Computed values

Compound & Symmetry & Method & Cell volume (Z = 1) [Å³] & Volume per atom [Å³] \\
\hline
Mg4LaGa3 & P4/mmm & r²SCAN+SOC & 180.3 & 22.53 \\